First-principles data

We ran r2SCAN+rVV10 on BaRhSrZn (R3m) and found that its barium electric field gradient (Vzz) is -6.53 ×10²¹ V/m², its ηQ(Ba) is 0.00, its unsigned quadrupole coupling constant (QCC) of Ba is 37.2 MHz, its highest nuclear quadrupole resonance frequency of barium is 18.6 MHz, its strontium electric field gradient (Vzz) is -1.30 ×10²¹ V/m² and its ηQ(Sr) is 0.00. When BaSiTeO6 (P312) is calculated with diffusion Monte Carlo on cohesion (with LDA's fixed nodes, against r2SCAN), the change in cohesive energy on going from DFT to diffusion QMC is -0.08 eV/atom. We ran r2SCAN+U+rVV10 on NH4Ni(HCO2)Cl2 (C2/c) and found that its number of 2p electrons per nitrogen atom in filled states is 4.2, its normalized first moment of the occupied N 2p projected density of states about the VBM is -7.64 eV, its number of 1s electrons per hydrogen atom in filled states is 0.5, its normalized first moment of the occupied H 1s projected density of states about the VBM is -7.47 eV, its number of 3d electrons per nickel atom in filled states is 8.2 and its normalized first moment of the occupied Ni 3d projected density of states about the VBM is -2.97 eV. When GaLiRhV (F-43m) is calculated with r2SCAN + SOC, the VB spin splitting is 43 meV and the spin splitting ΔCB is 0.00 meV. When monoclinic Pd7Se2 (001) grown on trigonal Mg3Sb2 (0001) is calculated with r2SCAN+rVV10, the shortest film–substrate distance is 2.58 angstrom and the interface dipole is 1.26 eV. We ran r2SCAN on Ga4NdNi (Cmcm) and found that its elastic constant C11 is 171 GPa, its elastic constant C12 is 50.8 GPa, its elastic constant C13 is 71.8 GPa, its elastic constant C22 is 154 GPa, its elastic constant C23 is 51.6 GPa and its elastic constant C33 is 153 GPa. We ran r2SCAN+rVV10 on AsCs2In (Amm2) and found that its convex hull distance ΔE_hull is 85 meV atom⁻¹, its crystal binding energy relative to isolated atoms is 2.29 eV/atom and its ρ_calc is 4.43 g/cm^3. We ran r2SCAN+rVV10 on SbSe3Sn (P2_1/m) and found that its RMS atomic displacement (Sn, a axis, 298 K) is 0.117 angstrom, its square root of the c-axis mean-square displacement (MSD) of Sn at 298 K is 0.138 angstrom, its RMS atomic displacement (Sb, a axis, 298 K) is 0.114 angstrom and its square root of the c-axis mean-square displacement (MSD) of Sb at 298 K is 0.136 angstrom. When Al2FeY (Cmcm) is calculated with r2SCAN, the ρ_calc is 4.473 g/cm^3, the mean nearest-neighbour distance is 2.622 angstrom, the cell parameter a is 4.081 angstrom, the unit-cell parameter b is 10.36 angstrom, the unit-cell edge length c is 6.981 angstrom and the avg. NN distance at the Fe site (9 neighbors) is 2.699 angstrom. When the HfB2/CdS (0001) metal-semiconductor junction is calculated with r2SCAN with HSE06 band edges (remark: this method failed a lab check: a barrier's change between two contacts on one III–V crystal; this method failed a lab check: a barrier's change between two nitrides or other such compounds on Si or Ge), the ΦBn is 0.64 eV and the ΦBp is 1.52 eV. We ran WC on SiSn (P63mc) (+3% biaxial strain in the (0001) plane, other dimensions held) and found that its computed band-gap energy is 0.00 eV. We ran r2SCAN+rVV10 on Ba3Th2ZrAs6 (C2/m) and found that its unsigned quadrupole coupling constant (QCC) of Zr is 0.789 MHz and its highest nuclear quadrupole resonance frequency of zirconium is 0.235 MHz. We ran PET-OMat-S (machine-learned potential) on NbRu2Ti3 (P4/mmm) (on the lattice of Ti3NbCo2) and found that its c44 is 88.76 GPa, its Poisson's ratio νH in the Hill approximation is 0.327, its speed of sound (longitudinal, polycrystalline) is 6.393 km s⁻¹, its transverse sound velocity vt of the polycrystalline aggregate is 3.244 km s⁻¹ and its ΘD (elastic) is 442.2 K. When Tm2Ti2O7 (thulium dititanate) (Fd-3m) is calculated with r2SCAN, the G-modulus is 115 GPa, the Young's modulus E is 292 GPa, the Poisson coefficient is 0.27, the ρ_calc is 7.26 g/cm^3, the inverse volume compressibility is 212 GPa and the universal anisotropy is 0.04. As measured, Tm2Ti2O7 (Fd-3m) has a density of 7010 kg/m³. When AlCaNi3Zn (P2/m) is calculated with PBEsol (remark: without LO-TO splitting), the highest phonon wavenumber at q = 0 (without LO–TO splitting) is 370 1/cm. When Nb6PtRh (Pm-3) is calculated with r2SCAN, the shortest Nb–Nb distance is 2.57 angstrom, the Nb–Rh nearest-neighbor distance is 2.88 angstrom and the Nb–Pt nearest-neighbor distance is 2.89 angstrom. When Tl2MnPa2S6 (C2/m) is calculated with r2SCAN+rVV10, the convex hull distance ΔE_hull is 79 meV atom⁻¹, the crystal binding energy relative to isolated atoms is 4.98 eV/atom, the ρ_calc is 6.11 g/cm^3 and the formation energy with SOC is -1.281 eV/atom. When Si (Ia-3) is calculated with r2SCAN, the number of 3p electrons per silicon atom in filled states is 2.8 and the barycentre of the filled part of the Si 3p band referenced to the Fermi energy is -4.14 eV. When La2PdAu3Ge4 (P4mm) is calculated with r2SCAN, the La-5d N(EF) per eV per La atom is 0.52, the La-4f N(EF) per eV per La atom is 0.11, the Pd-4d N(EF) per eV per Pd atom is 0.21, the Au-5d N(EF) per eV per Au atom is 0.12, the Ge-4s N(EF) per eV per Ge atom is 0.058 and the Ge-4p N(EF) per eV per Ge atom is 0.37. We ran r2SCAN on Sr5Ca (Amm2) and found that its magnetic moment per atom is 0.01 μB/atom. We ran r2SCAN on AgF7Ir (Pnma) and found that its formation energy from the elements is -1.56 eV/atom. We ran r2SCAN on Na2O6PV (P2_1/c) and found that its mean net atomic charge of Na from Bader analysis is 0.91 e, its mean net atomic charge of V from Bader analysis is 2.26 e, its mean net atomic charge of P from Bader analysis is 3.86 e and its mean net atomic charge of O from Bader analysis is -1.32 e. When C16H14 (P2_1) is calculated with r2SCAN + SOC, the r2SCAN band gap with spin-orbit coupling is 3.11 eV. We ran HSEsol on OSc3Zr (Cm) and found that its density of states within about 0.4 eV of the Fermi energy is 0.774 states/eV per atom. When InS3Y (P2_1/m) (at 300 K) is calculated with r2SCAN+rVV10, the κL along a is 1.2 W m⁻¹ K⁻¹, the κL,b is 2.4 W m⁻¹ K⁻¹ and the κL,c is 1.5 W m⁻¹ K⁻¹. We ran r2SCAN on PbCd4S5 (I4/mmm) (on the lattice of PbCd4Se5) and found that its density of states within about 0.2 eV of the Fermi energy is 0.043 states/eV per atom. We ran TM on Pb3Si3Sn2 (Cmm2) (+0.5% biaxial strain in the (001) plane) and found that its density of states within about 0.2 eV of the Fermi energy is 0.164 states/eV per atom. When Ag3Br2Cl6Tc (C2/m) is calculated with r2SCAN, the spin-wave bandwidth is 70 meV. We ran r2SCAN on Al4In2N5P (P3m1) (remark: without LO-TO splitting) and found that its highest phonon wavenumber at q = 0 (without LO–TO splitting) is 808 1/cm. We ran r2SCAN on Sr2Pt3Ga4Ge (P-4m2) and found that its ρ_calc is 9.20 g/cm^3. We ran r2SCAN on Ca2F8HgLi (P-1) and found that its formation energy from the elements is -3.01 eV/atom. When Ni2PdTiO6 (R3) (at 300 K) is calculated with r2SCAN+U, the median mean free path of heat-carrying phonons is 74 nm, the median heat-carrier speed is 3.7 km s⁻¹ and the median relaxation time of heat-carrying phonons is 16 ps.